Calculated properties

GaAlN2 [P3m1], Cr substitutional on Ga (CrGa)
functional: r²SCAN with HSE06 band edges
(3+/2+) thermodynamic transition level above the valence band edge: 0.00 eV
(3+/2+) thermodynamic transition level below the conduction band edge: 4.21 eV
(2+/+) thermodynamic transition level above the valence band edge: 0.43 eV
(2+/+) thermodynamic transition level below the conduction band edge: 3.78 eV
(+/0) thermodynamic transition level above the valence band edge: 2.69 eV
(+/0) thermodynamic transition level below the conduction band edge: 1.52 eV

Ac3Al2RhO9 [P-3m1], neutral Rh monovacancy (VRh), rhodium chemical potential at its upper limit
functional: r2SCAN meta-GGA
formation energy E_f: 2.3 eV

Zr2Ru6C [Fm-3m]
functional: r2SCAN meta-GGA
volume per atom: 14 Å³/atom

LiMg2ReN4 [Pmn21]
functional: r2SCAN meta-GGA
mean vibrational wavenumber of the Li sublattice: 347 1/cm
mean vibrational wavenumber of the Mg sublattice: 317 1/cm
mean vibrational wavenumber of the Re sublattice: 207 1/cm
mean vibrational wavenumber of the N sublattice: 556 1/cm